Computed values

Calculations on In5AlSb3As3 (space group P3m1) with r2SCAN meta-GGA yield a density of 5.352 g/cm³, a mean distance to the nearest neighbour of 2.670 Å, a lattice constant a of 4.428 Å, a lattice constant c of 21.76 Å and a mean distance from the Sb site to its 4 nearest neighbours of 2.785 Å.
Calculations on RbAuPo (space group P63/mmc) with r2SCANh yield a density of 7.52 g/cm³ and an energy above competing phases of 16 meV/atom.
With r2SCAN meta-GGA, we obtain for Au4SnP10 (space group R3m) a density of 6.88 g/cm³.
With r2SCAN meta-GGA, we obtain for YbIr4Ge2P10 (space group C2/m, monoclinic) a density of 8.53 g/cm³ and a cohesive energy of 4.99 eV/atom.
With r2SCAN meta-GGA, we obtain for amorphous Zr39Cu33Ti28 (remark: a learned potential made the glass; some cells are partly ordered) a density of 6.57 g/cm³.
Calculations on V2MnFeRu4 (space group I4/mmm, tetragonal) with r2SCAN meta-GGA yield a density of 9.620 g/cm³, a mean distance to the nearest neighbour of 2.586 Å, a lattice constant a of 5.933 Å, a lattice constant c of 6.051 Å and a mean distance from the V site to its 8 nearest neighbours of 2.586 Å.
Calculations on NiCuBe2 (space group Fm-3m, cubic) with r2SCAN meta-GGA yield a density of 6.38 g/cm³, an energy above competing phases of 25 meV/atom, a cohesive energy of 4.30 eV/atom and a states at Fermi level of 0.36 per eV per atom.
Calculations on Ba2Ni2Ge (space group R-3m, rhombohedral) with r2SCAN+rVV10 yield a density of 5.65 g/cm³.